According to r²SCAN, MgHfZn4 [P6/mmm] has a ρab (phonon-limited, 300 K) of 11.38 micro-ohm cm, a 300 K lattice-scattering resistivity along c of 10.44 micro-ohm cm, an electron-phonon coupling strength λ of 0.277 and an electronic mean free path at T = 300 K of 12.67 nm. According to PBEsol, fcc Ir [Fm-3m] (-0.8% biaxial strain in the (111) plane) has a ρab (phonon-limited, 300 K) of 4.066 micro-ohm cm, a 300 K lattice-scattering resistivity along c of 4.034 micro-ohm cm, an electron-phonon coupling strength λ of 0.383 and an electronic mean free path at T = 300 K of 9.673 nm. Experiment gives unstrained Ir (Fm-3m) a resistivity of 5.3 μΩ cm (298 K, near room temperature), a resistivity of 5.3 μΩ cm (293 K) and an electron–phonon coupling constant of 0.34 (by McMillan's formula). According to PBEsol, fluorite-type CoSi2 [Fm-3m] (-3% uniaxial strain along [111], other dimensions held) has a ρab (phonon-limited, 300 K) of 8.630 micro-ohm cm, a 300 K lattice-scattering resistivity along c of 8.496 micro-ohm cm, an electron-phonon coupling strength λ of 0.375 and an electronic mean free path at T = 300 K of 11.29 nm. In experiments on unstrained CoSi2 (Fm-3m), the resistivity is 15 μΩ cm (single crystal, 298 K, high residual resistivity from defects) and the resistivity is 17.25 μΩ cm. According to PBEsol, Al3Ru3W2 [P-6m2] (lattice fixed to that of W2Ru3Ir3) has a ρab (phonon-limited, 300 K) of 63.76 micro-ohm cm, a 300 K lattice-scattering resistivity along c of 19.52 micro-ohm cm, an electron-phonon coupling strength λ of 0.686 and an electronic mean free path at T = 300 K of 3.766 nm. At the r²SCAN level, AlMo2TaB8 [P6/mmm] shows a ρab (phonon-limited, 300 K) of 23.30 micro-ohm cm, a 300 K lattice-scattering resistivity along c of 60.85 micro-ohm cm, an electron-phonon coupling strength λ of 0.714 and an electronic mean free path at T = 300 K of 4.438 nm. According to r²SCAN, YNi2Ge2 [I4/mmm] has a ρab (phonon-limited, 300 K) of 29.60 micro-ohm cm, a 300 K lattice-scattering resistivity along c of 15.42 micro-ohm cm, an electron-phonon coupling strength λ of 0.449 and an electronic mean free path at T = 300 K of 5.954 nm. According to r²SCAN, Si4C3Ge [P-43m] (-1.5% (001) biaxial strain) (remark: doubtful) has a ρab (phonon-limited, 300 K) of 40.13 micro-ohm cm, a 300 K lattice-scattering resistivity along c of 40.72 micro-ohm cm, an electron-phonon coupling strength λ of 0.160 and an electronic mean free path at T = 300 K of 20.70 nm. According to r²SCAN, D022 Al3Ta (remark: doubtful) has a ρab (phonon-limited, 300 K) of 24.09 micro-ohm cm, a 300 K lattice-scattering resistivity along c of 25.69 micro-ohm cm, an electron-phonon coupling strength λ of 0.124 and an electronic mean free path at T = 300 K of 32.61 nm. As measured, it has a resistivity of 141.9 μΩ cm. According to r²SCAN, ZrScP2 [I41/amd] has a ρab (phonon-limited, 300 K) of 19.48 micro-ohm cm, a 300 K lattice-scattering resistivity along c of 32.39 micro-ohm cm, an electron-phonon coupling strength λ of 0.416 and an electronic mean free path at T = 300 K of 6.823 nm.